At the r²SCAN level, RuOF [P21/c] shows a ρλ along the worst axis of 83.5 ×10⁻¹⁶ Ω m².

According to r²SCAN, orthorhombic V5Ge [Cmmm] has a ρλ along the worst axis of 21.2 ×10⁻¹⁶ Ω m².

According to r²SCAN, rhombohedral SrAu4Ga2Al [R-3m] has a ρλ along the worst axis of 49.8 ×10⁻¹⁶ Ω m².

At the r²SCAN level, monoclinic Ag5Sn [C2] shows a ρλ along the worst axis of 13.6 ×10⁻¹⁶ Ω m².

At the r²SCAN level, tetragonal La2Pd3AgAs4 [P-4m2] shows a ρλ along the worst axis of 43.2 ×10⁻¹⁶ Ω m².

At the r²SCAN level, orthorhombic La2NiCu [Amm2] shows a ρλ along the worst axis of 16.3 ×10⁻¹⁶ Ω m².

At the r²SCAN level, tetragonal YNiRhSi2 [I-4m2] shows a ρλ along the worst axis of 24.4 ×10⁻¹⁶ Ω m².

At the r²SCAN level, hexagonal DyAgPb [P6_3mc] shows a ρλ along the worst axis of 133 ×10⁻¹⁶ Ω m².